Within PET-OMAD-S (machine-learned potential), IrAsTe (space group P2$_1$3) is found to have a lowest zone-centre optic mode frequency (negative when imaginary) of 92.65 cm-1, an average linear CTE at 300 K of 7.341 10⁻⁶/K, a Grüneisen parameter at 300 K of 1.586, a molar heat capacity at constant pressure and 300 K of 71.22 J/(mol K) and a S_298.15 of 96.96 J/(mol K).

YMg$_3$Rh (space group P2$_1$/m) was studied in r2SCAN, where its E above hull equals 20 meV per atom, its E$_{coh}$ equals 3.32 eV/atom, its DOS at the Fermi level equals 0.43 per eV per atom, its Sommerfeld constant without mass enhancement equals 5.10 mJ/(mol K²) and its D$_{calc}$ equals 4.03 g/cm³.

Sc$_3$Ru$_3$BP$_2$ (space group P$\bar{6}$2m) was studied in PBEsol+DMFT, where its Sommerfeld coefficient γ equals 4.104 mJ/(mol K²).

Within r2SCAN, SmPdAs (space group P6$_3$mc) is found to have an E above hull of 0.0 meV per atom, a DOS at the Fermi level of 0.23 per eV per atom, a Sommerfeld constant without mass enhancement of 1.65 mJ/(mol K²) and a D$_{calc}$ of 8.83 g/cm³.

La$_3$CoGa$_3$Sn$_2$ (space group P$\bar{6}$2m) was studied in PBEsol+DMFT, where its Sommerfeld coefficient γ equals 12.690 mJ/(mol K²).

Within r²SCAN+rVV10, Ba$_2$GdInSe$_5$ (space group Cmc2$_1$) is found to have a vibrational entropy at 50 K of 61.2 J/(mol K), a vibrational entropy at 100 K of 160.2 J/(mol K), a vibrational entropy at 200 K of 296.1 J/(mol K), a vibrational entropy at 298 K of 381.6 J/(mol K), a vibrational entropy at 600 K of 536.4 J/(mol K) and a vibrational entropy at 1000 K of 649.8 J/(mol K).

Within r2SCAN, CaMgAg$_5$ (space group I$\bar{4}$m2) is found to have an E above hull of 2 meV per atom, an E$_{coh}$ of 2.79 eV/atom, a DOS at the Fermi level of 0.31 per eV per atom, a Sommerfeld constant without mass enhancement of 5.04 mJ/(mol K²) and a D$_{calc}$ of 7.24 g/cm³.

Ca$_5$Sn$_3$H (space group I4/mcm) was studied in r2SCAN, where its E above hull equals 0.0 meV per atom, its E$_{coh}$ equals 3.27 eV/atom, its DOS at the Fermi level equals 0.64 per eV per atom, its Sommerfeld constant without mass enhancement equals 13.59 mJ/(mol K²), its D$_{calc}$ equals 3.72 g/cm³ and its spin-orbit-corrected formation energy per atom equals -0.771 eV/atom.

glassy Mo$_{60}$Y$_{24}$Ti$_{16}$ was studied in r2SCAN (remark: a learned potential made the glass), where its vibrational entropy at 300 K equals 4.39 k_B per atom and its zero-point energy (ZPE) equals 27.8 meV per atom.

VMn$_3$Rh$_4$ (space group Pmmm) was studied in r2SCAN, where its E above hull equals 18 meV per atom, its E$_{coh}$ equals 4.97 eV/atom, its DOS at the Fermi level equals 0.43 per eV per atom, its Sommerfeld constant without mass enhancement equals 8.16 mJ/(mol K²) and its D$_{calc}$ equals 9.33 g/cm³.

Within r2SCAN, SrSc$_4$Al$_5$ (space group P4/mmm) is found to have an E above hull of 65 meV per atom, an E$_{coh}$ of 3.97 eV/atom, a DOS at the Fermi level of 0.42 per eV per atom, a Sommerfeld constant without mass enhancement of 9.9 mJ/(mol K²) and a D$_{calc}$ of 3.17 g/cm³.

Y$_2$Ir$_3$AuSi$_4$ (space group P$\bar{4}$m2) was studied in r2SCAN, where its E above hull equals 82 meV per atom, its E$_{coh}$ equals 6.13 eV/atom, its DOS at the Fermi level equals 0.48 per eV per atom, its Sommerfeld constant without mass enhancement equals 11.3 mJ/(mol K²), its D$_{calc}$ equals 10.37 g/cm³ and its spin-orbit-corrected formation energy per atom equals -0.964 eV/atom.

Within PBEsol+DMFT, V2Ni2PtPd (space group Pmm2) is found to have a Sommerfeld coefficient γ of 17.862 mJ/(mol K²).

When ZrO2 (phase not stated) is measured, the heat capacity is 55.47 J/(mol K) (273 to 373 K). cotunnite-type ZrO$_2$ was studied in r²SCAN, harmonic, at constant volume, where its harmonic heat capacity C$_V$ at 298 K (r2SCAN) equals 55.5 J/(mol K).

Within PBEsol+DMFT, V$_3$PtN (space group Pm$\bar{3}$m) is found to have a Sommerfeld coefficient γ of 16.715 mJ/(mol K²).

Within r2SCAN, YMnC$_2$ (space group Cmcm) is found to have an E above hull of 10 meV per atom, an E$_{coh}$ of 5.99 eV/atom, a DOS at the Fermi level of 0.18 per eV per atom, a Sommerfeld constant without mass enhancement of 1.72 mJ/(mol K²) and a D$_{calc}$ of 5.74 g/cm³.